calcium neptunium oxide CaNpO$_{4}$ (space group C2/m, No. 12) / r2SCAN+rVV10 (remark: the magnetic order is undecided) / magnetic moment 0.2 μB per atom
sinoite (Si$_{2}$ON$_{2}$) / r2SCAN meta-GGA / magnetic moment 0.0 μB per atom
scandium indium sulfide ScInS$_{2}$ (space group R$\bar{3}$m, No. 166) / HSE06 hybrid DFT / magnetic moment 0.0 μB per atom
Sr3CuFe2O8 (space group Pmmm) / r2SCAN meta-GGA / magnetic moment 0.0 μB per atom
Sc$_{5}$Co$_{4}$Ga intermetallic (space group P4/mmm, No. 123), (101) surface plane, 9.2 Å thin film / HSE06 hybrid DFT / magnetic moment 0.2 μB per atom
Eu4Mg3H14 (space group P-62m) / r2SCAN meta-GGA / magnetic moment 1.3 μB per atom
manganese zirconium iodide MnZrI$_{6}$ (space group P$\bar{3}$1c, No. 163) / r2SCAN+U+rVV10 / magnetic moment 0.0 μB per atom
silver tin arsenide Ag$_{3}$Sn$_{6}$As (space group P$\bar{4}$, No. 81) / r2SCAN meta-GGA / magnetic moment 0.0 μB per atom
strontium ruthenium aluminum oxide Sr$_{2}$RuAlO$_{6}$ (space group Fm$\bar{3}$m, No. 225), (001) plane strained biaxially by +2%, remaining dimensions unchanged / r2SCAN meta-GGA (remark: not the ground state) / magnetic moment 0.3 μB per atom
Li$_{7}$Be$_{4}$Mo$_{9}$Si$_{14}$N$_{36}$ (space group Cm, No. 8) / r2SCAN+rVV10 / magnetic moment 0.0 μB per atom
C$_{6}$H$_{18}$Cr$_{2}$N$_{12}$ (space group R$\bar{3}$, No. 148), +1.6% uniaxial deformation along [1$\bar{1}$00] / r2SCAN+rVV10 / magnetic moment 0.2 μB per atom
MoAu$_{5}$ intermetallic (space group P$\bar{6}$2m, No. 189), biaxially strained by +2% in the (0001) plane / r2SCAN meta-GGA / magnetic moment 0.2 μB per atom
BiGa2S4 (space group P4/nnc) / r2SCANh / magnetic moment 0.0 μB per atom
YCo$_{3}$Cu$_{2}$ intermetallic (space group P6/mmm, No. 191) / r2SCAN meta-GGA / magnetic moment 0.0 μB per atom
lanthanum titanium selenide LaTiSe$_{3}$ (space group Pnma, No. 62) / r2SCAN meta-GGA / magnetic moment 0.0 μB per atom
CaFeSi2O6 (space group C2/c) / r2SCAN0 / magnetic moment 0.4 μB per atom
Hf$_{2}$CrRh intermetallic (space group P4/mmm, No. 123) / r2SCAN meta-GGA / magnetic moment 0.3 μB per atom
MnBiSbO6 (space group P312) / HISS / magnetic moment 0.6 μB per atom
silver gallium zirconium oxide AgGa$_{2}$ZrO$_{6}$ (space group C2/c, No. 15) / r2SCAN meta-GGA / magnetic moment 0.0 μB per atom
Y$_{2}$Co$_{3}$Al$_{9}$ intermetallic (space group Cmcm, No. 63) / r2SCAN meta-GGA / magnetic moment 0.0 μB per atom
Co2P2Pr (space group No. 139) / r2SCAN meta-GGA (remark: 4f moments left out) / magnetic moment 0.3 μB per atom
Rb$_{3}$BS$_{3}$ (space group P2$_{1}$/c, No. 14) / r2SCAN meta-GGA / magnetic moment 0.0 μB per atom
lead ruthenium tantalum oxide Pb$_{2}$RuTaO$_{6}$ (space group P4/mmm, No. 123), external pressure of 5 GPa / r2SCAN+SOC / magnetic moment 0.1 μB per atom
MnFe$_{14}$Ir intermetallic (space group Cmmm, No. 65) / r2SCAN meta-GGA / magnetic moment 2.6 μB per atom
V6Mn5Co (space group Immm) / r2SCAN meta-GGA / magnetic moment 0.1 μB per atom
Cu3ZrO5 (space group P63/mmc) / r2SCAN meta-GGA (remark: the magnetic order is undecided) / magnetic moment 0.0 μB per atom
potassium cerium actinium oxide K$_{3}$CeAc$_{2}$O$_{6}$ (space group C2/m, No. 12) / r2SCAN+U / magnetic moment 0.1 μB per atom
aluminum rhodium oxide AlRhO$_{2}$ (space group R$\bar{3}$m, No. 166) / r2SCAN meta-GGA (remark: the magnetic order is undecided) / magnetic moment 0.1 μB per atom
lithium beryllium sulfide Li$_{2}$BeS$_{2}$ (space group Ibam, No. 72) / r2SCAN meta-GGA / magnetic moment 0.0 μB per atom
Mn3Fe2SiC (space group Cmcm) / r2SCAN meta-GGA / magnetic moment 0.0 μB per atom
zinc palladium iridium sulfide Zn$_{2}$PdIrS$_{5}$ (space group P2$_{1}$, No. 4) / r2SCAN+rVV10 / magnetic moment 0.0 μB per atom
cubic Laves phase UMn$_{2}$ / r2SCAN meta-GGA / magnetic moment 1.0 μB per atom